* NaPrO2 (I4_1/amd): DFT (PBEsol) unit cell volume (Z = 4) 237.5 Å³
* Zn2GeSe4 (I-42m): r2SCAN+rVV10 unit cell volume 335.7 Å³, number of formula units Z 2
* NdOs2Al2B (P4/mmm): HSE06 hybrid DFT cell volume V (Z = 1) 99.07 Å³, volume per atom 16.51 Å³
* Na3H2At (I4/mmm): MS-PBEl unit cell volume (12 atoms) 267.0 Å³, volume per atom 22.25 Å³
* PdP2S6 (C2): HSE06+D3 cell volume V 379.3 Å³, number of formula units Z 2
* Ba3RhNbO7 (I4mm): optB88-vdW unit cell volume (Z = 2) 364.6 Å³
* Ag2CdGeSe3Te (Cm): PET-OMAD-S (machine-learned potential) volume of the unit cell (Z = 2) 431.6 Å³
* Sn5C (P-3m1): r2SCAN meta-GGA volume of the conventional unit cell (Z = 8) 1564 Å³, volume per atom 32.59 Å³
* A15 Nb3Ga (Pm-3n): DFT (PBE) cell volume 139.0 Å³, number of formula units Z 2, volume per atom 17.37 Å³
* KLuS2 (R-3m): DFT (PBE) unit-cell volume (hexagonal axes) 301.1 Å³, number of atoms in the cell 12
* Sc4IrZn3 (P4/mmm): DFT (PBEsol) cell volume V 139.4 Å³, number of atoms in the cell 8, volume per atom 17.42 Å³
* Rb2H2Te (C2/c): PET-OMAD-S (machine-learned potential) conventional cell volume (20 atoms) 591.3 Å³
* CaFeRuO4 (Pnma): r2SCAN+U unit cell volume 359.2 Å³, number of atoms in the cell 28
* IrPt3Sb8 (R-3): MACE-MPA-0 (machine-learned potential) unit cell volume (hexagonal axes, 36 atoms) 834.8 Å³
* Y4Pt3 (R-3): r2SCAN meta-GGA unit cell volume (hexagonal axes, Z = 6) 981.1 Å³, volume per atom 23.36 Å³
* LiB2H7 (I-4): DFT (PBE) unit cell volume (40 atoms) 498.4 Å³
* Ba2Mo2CO5 (P4/mmm): r2SCAN meta-GGA unit cell volume (10 atoms) 134.2 Å³, volume per atom 13.42 Å³
* Ti6SiSn2 (P-62m): HSE06 hybrid DFT unit cell volume 159.1 Å³, number of formula units Z 1
* FeNiGe (P63/mmc): r2SCAN meta-GGA unit cell volume 72.78 Å³, number of atoms in the cell 6, volume per atom 12.13 Å³
* CoMnF6 (P4/mmm): r2SCAN+U unit-cell volume (8 atoms) 111.5 Å³
* Lu3As2Se (P-3m1): r2SCAN meta-GGA cell volume V (Z = 1) 136.1 Å³, volume per atom 22.68 Å³
* VNiPt (Imm2): r2SCAN meta-GGA volume of the unit cell (Z = 2) 76.92 Å³
* In2As (P63/mmc): r2SCAN+SOC volume of the unit cell 142.9 Å³, number of atoms in the cell 6
* C12H8AuN5O3 (C2): PET-OMat-S+D3(BJ) (machine-learned potential) unit-cell volume 649.7 Å³, number of atoms in the cell 58